Calculated properties

Ge$_{5}$As$_{2}$Te$_{8}$ (space group P$\bar{3}$m1, trigonal) by r2SCAN+rVV10 => total magnetic moment per formula unit 0.00 μB
Cs$_{2}$Te$_{2}$S (space group Pnma, orthorhombic) by r2SCAN+rVV10 => magnetic moment 0.00 μB/formula unit
Ti$_{2}$RuO$_{6}$ (space group P4$_{2}$/mnm, tetragonal) by r2SCAN+U => magnetic moment 0.00 μB per formula unit
Sc$_{5}$MoN$_{6}$ (space group C2/m, monoclinic) by r²SCAN => total spin moment 0.00 μB per formula unit
Mo$_{5}$TcGe$_{6}$Si$_{6}$ (space group Cmm2, orthorhombic) by r²SCAN => total spin moment 0.00 μB per formula unit
CeSi (space group Pnma, orthorhombic) by vdW-DF2 => magnetic moment 1.27 μB/formula unit
monticellite (CaMgSiO$_{4}$) (space group Pnma, orthorhombic) by r²SCAN => total magnetic moment per formula unit 0.00 μB
MgPdAg$_{2}$ (space group P4/mmm, tetragonal) by r²SCAN => net moment per formula unit 0.00 μB
CuZnTeI (space group P3m1) by GGA-PBE => total spin moment 0.00 μB per formula unit
VSi$_{2}$O$_{6}$ (space group P4$_{2}$/mnm, tetragonal) by GGA-PBE => net magnetic moment 0.00 μB per formula unit
Ca$_{5}$Au$_{2}$Cd (space group I4/mcm, tetragonal) by r2SCAN+rVV10 => total spin moment 0.00 μB per formula unit
LaZr$_{4}$(CN$_{2}$)$_{2}$N$_{5}$ (space group R3m, rhombohedral) by r²SCAN => magnetic moment 0.00 μB per formula unit